Simulation summary

monoclinic Ba4EuPt3O12 (C2/m, no. 12); r2SCAN; plasma energy: 0.59 eV; root-mean-square Fermi velocity: 0.88 ×10⁵ m/s; λ × ρ_0: 132 ×10⁻¹⁶ Ω m²; min. plasma freq.: 0.51 eV; largest principal plasma frequency: 0.66 eV; resistivity–mean free path product along the best axis: 117 ×10⁻¹⁶ Ω m²
ZrNbAu (P4/nmm); r2SCAN; plasma energy: 4.65 eV; root-mean-square Fermi velocity: 4.46 ×10⁵ m/s; λ × ρ_0: 10.6 ×10⁻¹⁶ Ω m²; min. plasma freq.: 3.89 eV; largest principal plasma frequency: 4.98 eV; resistivity–mean free path product along the best axis: 8.93 ×10⁻¹⁶ Ω m²
MnTi5S10 (P-3m1); r2SCAN+rVV10; plasma energy: 1.29 eV; root-mean-square Fermi velocity: 2.35 ×10⁵ m/s; λ × ρ_0: 76.9 ×10⁻¹⁶ Ω m²; min. plasma freq.: 0.35 eV; largest principal plasma frequency: 1.56 eV; resistivity–mean free path product along the best axis: 53.3 ×10⁻¹⁶ Ω m²
orthorhombic ScHf2Fe4Ge4 (Immm, no. 71); r2SCAN; plasma energy: 1.86 eV; root-mean-square Fermi velocity: 2.20 ×10⁵ m/s; λ × ρ_0: 33.7 ×10⁻¹⁶ Ω m²; min. plasma freq.: 1.82 eV; largest principal plasma frequency: 1.92 eV; resistivity–mean free path product along the best axis: 33.1 ×10⁻¹⁶ Ω m²
cubic Y7Al (Fm-3m, no. 225); r2SCAN; plasma energy: 2.23 eV; root-mean-square Fermi velocity: 3.12 ×10⁵ m/s; λ × ρ_0: 32.1 ×10⁻¹⁶ Ω m²
CaY2Zn4Si4 (Immm); r2SCAN; plasma energy: 3.39 eV; root-mean-square Fermi velocity: 5.07 ×10⁵ m/s; λ × ρ_0: 23.4 ×10⁻¹⁶ Ω m²; min. plasma freq.: 2.87 eV; largest principal plasma frequency: 3.76 eV; resistivity–mean free path product along the best axis: 19.9 ×10⁻¹⁶ Ω m²
monoclinic Mg8Ir2Bi (Cm, no. 8); r2SCAN; plasma energy: 3.62 eV; root-mean-square Fermi velocity: 5.57 ×10⁵ m/s; λ × ρ_0: 22.8 ×10⁻¹⁶ Ω m²; min. plasma freq.: 2.78 eV; largest principal plasma frequency: 4.11 eV; resistivity–mean free path product along the best axis: 16.8 ×10⁻¹⁶ Ω m²
orthorhombic Mn2RhAu (Pmmm, no. 47); r2SCAN; plasma energy: 2.77 eV; root-mean-square Fermi velocity: 5.99 ×10⁵ m/s; λ × ρ_0: 40.8 ×10⁻¹⁶ Ω m²; min. plasma freq.: 2.76 eV; largest principal plasma frequency: 2.79 eV; resistivity–mean free path product along the best axis: 40.1 ×10⁻¹⁶ Ω m²
tetragonal Cu2AgZn3 (P4/mmm, no. 123); r2SCAN; plasma energy: 9.03 eV; root-mean-square Fermi velocity: 13.4 ×10⁵ m/s; λ × ρ_0: 8.27 ×10⁻¹⁶ Ω m²; min. plasma freq.: 8.69 eV; largest principal plasma frequency: 9.20 eV; resistivity–mean free path product along the best axis: 7.79 ×10⁻¹⁶ Ω m²
orthorhombic RuIr2Ga3 (Cmmm, no. 65); r2SCAN; plasma energy: 5.64 eV; root-mean-square Fermi velocity: 9.42 ×10⁵ m/s; λ × ρ_0: 15.3 ×10⁻¹⁶ Ω m²; min. plasma freq.: 5.32 eV; largest principal plasma frequency: 5.89 eV; resistivity–mean free path product along the best axis: 14.0 ×10⁻¹⁶ Ω m²
MgPtAg2 (P4/mmm); r2SCAN; plasma energy: 6.12 eV; root-mean-square Fermi velocity: 10.2 ×10⁵ m/s; λ × ρ_0: 14.2 ×10⁻¹⁶ Ω m²; min. plasma freq.: 5.49 eV; largest principal plasma frequency: 6.40 eV; resistivity–mean free path product along the best axis: 13.1 ×10⁻¹⁶ Ω m²
tetragonal ordered Ba0.75Ca0.25Au (P4/mmm, no. 123); r2SCAN; plasma energy: 4.25 eV; root-mean-square Fermi velocity: 5.31 ×10⁵ m/s; λ × ρ_0: 15.7 ×10⁻¹⁶ Ω m²; min. plasma freq.: 4.24 eV; largest principal plasma frequency: 4.25 eV; resistivity–mean free path product along the best axis: 15.1 ×10⁻¹⁶ Ω m²
InGa2Al (P4/mmm); r2SCAN; plasma energy: 10.67 eV; root-mean-square Fermi velocity: 14.6 ×10⁵ m/s; λ × ρ_0: 6.55 ×10⁻¹⁶ Ω m²; min. plasma freq.: 10.37 eV; largest principal plasma frequency: 10.82 eV; resistivity–mean free path product along the best axis: 6.39 ×10⁻¹⁶ Ω m²
tetragonal Ca2Ru3CuGe4 (P-4m2, no. 115); r2SCAN; plasma energy: 3.14 eV; root-mean-square Fermi velocity: 3.47 ×10⁵ m/s; λ × ρ_0: 18.3 ×10⁻¹⁶ Ω m²; min. plasma freq.: 2.38 eV; largest principal plasma frequency: 3.45 eV; resistivity–mean free path product along the best axis: 14.9 ×10⁻¹⁶ Ω m²
tetragonal Zr6CoNi (I4/mmm, no. 139); r2SCAN; plasma energy: 3.44 eV; root-mean-square Fermi velocity: 3.70 ×10⁵ m/s; λ × ρ_0: 16.5 ×10⁻¹⁶ Ω m²; min. plasma freq.: 2.82 eV; largest principal plasma frequency: 3.71 eV; resistivity–mean free path product along the best axis: 14.1 ×10⁻¹⁶ Ω m²
triclinic ordered In0.25Ga0.625Al0.125 (P-1, no. 2); r2SCAN; plasma energy: 8.25 eV; root-mean-square Fermi velocity: 12.7 ×10⁵ m/s; λ × ρ_0: 9.65 ×10⁻¹⁶ Ω m²; min. plasma freq.: 7.56 eV; largest principal plasma frequency: 9.19 eV; resistivity–mean free path product along the best axis: 8.09 ×10⁻¹⁶ Ω m²